Crystal & Space group & System & Theory & Remark & Result \\
\hline
tetragonal TaPt₁₄Cu & P4/mmm & - & MN15-L & - & density of states within about 0.4 eV of the Fermi level 0.955 states/eV per atom \\
monoclinic BaSr₃Ag₄As₂Sb₂ & Cm & - & DFT-PBEsol & - & density of states within about 0.4 eV of the Fermi level 0.139 states/eV per atom; energy of mixing from Ba2Ag2AsSb and Sr2Ag2AsSb in the P-6m2 structure 2.645 meV/atom \\
orthorhombic V₃SiC & Cmcm & P_C defect, 1 in 6 & rev-vdW-DF2 & - & density of states within about 0.4 eV of the Fermi level 0.683 states/eV per atom \\
tetragonal HfTi₃Pd₂ & P4mm & neutral V_Pd defect (8-fold site), 24-atom cell & rev-vdW-DF2 & - & density of states within about 0.4 eV of the Fermi level 0.864 states/eV per atom \\
orthorhombic MgCu₂O₃ & Pmmn & - & MGGAC & - & density of states within about 0.4 eV of the Fermi level 0.352 states/eV per atom \\
trigonal TaWMo₂C₄ & P3m1 & - & MS-B86bl & - & density of states within about 0.4 eV of the Fermi level 0.341 states/eV per atom \\
rhombohedral HfTa₃Ti₆Ir₂ & R3m & - & r2SCAN+rVV10 & - & density of states within about 0.4 eV of the Fermi level 0.847 states/eV per atom \\
orthorhombic CuPd₅Au₆In₄ & Fmmm & - & BLYP & doubtful & density of states within about 0.4 eV of the Fermi level 0.356 states/eV per atom \\